DFT results

formula, symmetry, method, result
monoclinic NbV2Te6, C2/m, r2SCAN+rVV10, volume of the conventional unit cell 469.6 Å³; number of atoms in the cell 18; volume per atom 26.09 Å³
monoclinic K2In2Sb3, P2_1/c, r2SCAN+rVV10, cell volume 1942 Å³; number of atoms in the cell 56
tetragonal SrHfO3, I4/mcm, GGA-PBE, unit cell volume 278.0 Å³; number of formula units Z 4; volume per atom 13.90 Å³
triclinic Cu2HgGeS4, P1, r2SCAN meta-GGA, conventional cell volume (16 atoms) 325.1 Å³
hexagonal Al3NbN4, P6_3/mmc, r2SCAN meta-GGA, cell volume V 141.8 Å³; number of formula units Z 2; volume per atom 8.860 Å³
cubic KBaInH6, F-43m, HSE06 hybrid DFT, unit cell volume 545.4 Å³; number of atoms in the cell 36
tetragonal AlGaSb2, P4/mmm, r2SCAN meta-GGA, unit cell volume 94.23 Å³; number of atoms in the cell 4
hexagonal TiIrAl, P-62m, GGA-PBEsol, volume of the conventional unit cell 133.8 Å³; number of formula units Z 3
CsTlBrF2, Imm2, GGA-PBEsol, cell volume V 523.1 Å³; number of formula units Z 4
WRe3C2, Pmn21, r2SCAN meta-GGA, unit cell volume 140.8 Å³; number of formula units Z 2; volume per atom 11.73 Å³
BaTiO3, Amm2, SG4, unit cell volume 126.8 Å³; number of formula units Z 2; volume per atom 12.68 Å³
monoclinic ZrTa7C4, Pm, HSEsol, cell volume (12 atoms) 166.2 Å³